{"formula": "Mn2MoTa", "sg": "No. 225", "xc": "r²SCAN", "shear modulus G [GPa]": 111, "Young's modulus [GPa]": 293}
{"formula": "Ge2W", "sg": "No. 62", "xc": "r²SCAN", "shear modulus G [GPa]": 130, "Young's modulus [GPa]": 316, "Poisson's ratio σ": 0.22, "crystallographic density Dx [g/cm3]": 11.6, "bulk modulus [GPa]": 184, "universal anisotropy index (5G_V/GR + KV/KR − 6)": 0.07, "observed": "Ge2W (MoSi2 type, I4/mmm): density = 12.1 g/cm³ (X-ray density, Ge-rich limit of homogeneity range, X-ray powder diffraction)"}
{"formula": "Al2CrCuPt2Ti2", "sg": "No. 115", "xc": "r²SCAN", "shear modulus G [GPa]": 86.7, "Young's modulus [GPa]": 225, "Poisson's ratio σ": 0.30, "crystallographic density Dx [g/cm3]": 9.65, "bulk modulus [GPa]": 186, "universal anisotropy index (5G_V/GR + KV/KR − 6)": 0.44}
{"formula": "Zr3S", "sg": "I-4", "xc": "r²SCAN", "shear modulus G [GPa]": 57.6, "Young's modulus [GPa]": 149, "Poisson's ratio σ": 0.29, "crystallographic density Dx [g/cm3]": 6.51, "bulk modulus [GPa]": 121, "universal anisotropy index (5G_V/GR + KV/KR − 6)": 0.12}
{"formula": "Zr3GeN", "sg": "Cmcm", "xc": "r²SCAN", "shear modulus G [GPa]": 97, "Young's modulus [GPa]": 243}
{"formula": "paramelaconite (Cu4O3)", "xc": "r²SCAN+U", "shear modulus G [GPa]": 21, "Young's modulus [GPa]": 61}
{"formula": "γ-FeLiO2", "sg": "No. 141", "xc": "r²SCAN+U", "shear modulus G [GPa]": 90, "Young's modulus [GPa]": 223}
{"formula": "Au4CaGa2Zn", "sg": "No. 166", "xc": "r²SCAN", "shear modulus G [GPa]": 14.6, "Young's modulus [GPa]": 41.1, "Poisson's ratio σ": 0.41, "crystallographic density Dx [g/cm3]": 11.3, "bulk modulus [GPa]": 71.8, "universal anisotropy index (5G_V/GR + KV/KR − 6)": 3.6}
{"formula": "cheremnykhite (O14Pb3TeV2Zn3)", "xc": "r²SCAN", "shear modulus G [GPa]": 24, "Young's modulus [GPa]": 63}
{"formula": "Mn4Sb3Sn", "sg": "No. 187", "xc": "r²SCAN", "shear modulus G [GPa]": 34.7, "Young's modulus [GPa]": 85.9, "Poisson's ratio σ": 0.24, "crystallographic density Dx [g/cm3]": 6.82, "bulk modulus [GPa]": 54.0, "universal anisotropy index (5G_V/GR + KV/KR − 6)": 0.61}
{"formula": "chrysoberyl (Al2BeO4)", "xc": "r²SCAN", "shear modulus G [GPa]": 163, "Young's modulus [GPa]": 398, "observed": "shear modulus = 158.58 GPa (olivine, 298 K, Hill average from single-crystal constants, ultrasonic pulse), Young's modulus = 470 GPa (chrysoberyl, single crystal, approximate value)"}
{"formula": "CaI6Mn2", "sg": "No. 162", "xc": "r²SCAN+U+rVV10", "shear modulus G [GPa]": 9.0, "Young's modulus [GPa]": 22.9, "Poisson's ratio σ": 0.27, "crystallographic density Dx [g/cm3]": 4.65, "bulk modulus [GPa]": 15.6, "universal anisotropy index (5G_V/GR + KV/KR − 6)": 2.0}